Computed values

Ti₄IrZn₃ in Pmmm; r2SCAN meta-GGA (remark: doubtful: it relaxed to a cell whose proportions differ from the given one's by over 8%); unit cell volume (Z = 1): 120.7 Å³
LiSr₆Tl in I4/mmm; r2SCAN meta-GGA; unit cell volume: 728.3 Å³; number of atoms in the cell: 16; volume per atom: 45.52 Å³
ThPt2 in I4/mmm; r²SCAN+D4; unit cell volume: 250.4 Å³; number of atoms in the cell: 12
CuFe4VO8 in C2/m; r²SCAN+U; unit cell volume: 296.8 Å³; number of atoms in the cell: 28; volume per atom: 10.60 Å³
Na3LiMn8O16 in Pm; PBE+U; unit cell volume (28 atoms): 293.4 Å³
dicesium chromate (Cs₂CrO₄) in Pnma; DFT (PBE); unit cell volume: 631.7 Å³; number of atoms in the cell: 28; volume per atom: 22.56 Å³
hexagonal close-packed elemental rubidium; r2SCAN meta-GGA; unit cell volume (2 atoms): 190.4 Å³
Ac₂RuGa in Pmmn; r²SCAN+rVV10; unit cell volume: 224.7 Å³; number of atoms in the cell: 8
Fe₅Co₂ in C2/m; DFT (PBEsol); unit cell volume: 153.9 Å³; number of atoms in the cell: 14
Ag3In in P63/mmc; PET-MAD-S 1.6 (machine-learned potential); unit cell volume: 146.8 Å³; number of formula units Z: 2
Ac₂GeCl₂ in P-3m1; r²SCAN+rVV10; unit cell volume: 157.1 Å³; number of formula units Z: 1; volume per atom: 31.42 Å³
Hg₇Al in Fm-3m; PBEsol+D3(BJ)-ATM; unit cell volume (32 atoms): 675.9 Å³